DFT results

According to PBE, SrAs3 (C2/m, #12) has a unit cell volume of 411.5 Å³ and a number of atoms in the cell of 16.
At the r²SCAN+U level, Zn3FeO4 (P1, #1) shows a unit cell volume (Z = 3) of 286.6 Å³.
According to PET-MAD-S 1.6 (machine-learned potential), Ba2STe (P4/mmm, #123) has a conventional cell volume of 153.9 Å³ and a number of atoms in the cell of 4.
According to r2SCAN, Ca2CuAu4Ga3 (P-4m2, #115) has a conventional cell volume of 199.9 Å³ and a number of atoms in the cell of 10.
At the PBE level, Cu3SbSe4 (R3m, #160) shows a unit cell volume (hexagonal axes, 24 atoms) of 563.1 Å³.
According to PBEsol, Sr2ZrPbO6 (P4/mmm, #123) has a unit cell volume (Z = 1) of 147.2 Å³ and a volume per atom of 14.72 Å³.
According to HSE06, TiAg (P4/mmm) has a cell volume V (2 atoms) of 33.90 Å³.
According to LDA, TiMo2Al2 (P4/mbm, #127) has a volume of the unit cell (Z = 2) of 149.4 Å³.
At the r2SCAN level, Sr6SeSTe4 (C2/m) shows a conventional cell volume (24 atoms) of 832.6 Å³ and a volume per atom of 34.69 Å³.
At the PBE level, InBNP (P3m1, #156) shows a unit cell volume of 56.31 Å³ and a number of atoms in the cell of 4.
According to r2SCAN, Mg2Ni2Ga (C2/c, #15) has a unit-cell volume of 301.8 Å³ and a number of formula units Z of 4.
At the r2SCAN level, VH2BO5 (P-1, #2) shows a unit cell volume (18 atoms) of 207.9 Å³.
At the PET-OMat-S (machine-learned potential) level, FeCoRuGe (R3m, #160) shows a volume of the conventional unit cell (hexagonal axes, Z = 3) of 153.2 Å³ and a volume per atom of 12.76 Å³.
According to MACE-MPA-0 (machine-learned potential), Cu6SnMoS8 (F-43m) has a unit cell volume of 1284 Å³ and a number of formula units Z of 4.
At the HSE06 level, NbVAl2 (I4/mmm, #139) shows a conventional cell volume of 122.7 Å³, a number of formula units Z of 2 and a volume per atom of 15.34 Å³.
According to PET-OMat-S (machine-learned potential), HfTi7Si7Ge (Pm, #6) has a unit cell volume of 246.4 Å³ and a number of atoms in the cell of 16.
According to r²SCAN+rVV10, PtSO4 (Cc) has a volume of the unit cell (Z = 8) of 657.6 Å³ and a volume per atom of 13.70 Å³.
According to PET-OMAD-S (machine-learned potential), Ca6Cu14MgZn2Ag (R3m, #160) has a unit-cell volume (hexagonal axes) of 1178 Å³ and a number of atoms in the cell of 72.
According to r2SCAN, TaFe3Sb2 (P-4m2, #115) has a unit cell volume of 103.9 Å³ and a number of formula units Z of 1.
At the PBEsol level, MgGe2O3 (C2/m, #12) shows a unit cell volume of 345.4 Å³ and a number of atoms in the cell of 24.
According to r2SCAN, Na2Cd(PO4)F (Pnma, #62) has a volume of the conventional unit cell (36 atoms) of 450.4 Å³.
According to PBE, NbTa (P4/mmm, #123) has a volume of the conventional unit cell of 36.99 Å³ and a number of formula units Z of 1.
At the r²SCAN+D4 level, WSeS (Pnnm, #58) shows a cell volume V (12 atoms) of 234.7 Å³ and a volume per atom of 19.56 Å³.
According to r2SCAN, Au8Cu6InGa (Cmmm, #65) has a volume of the conventional unit cell of 492.0 Å³ and a number of atoms in the cell of 32.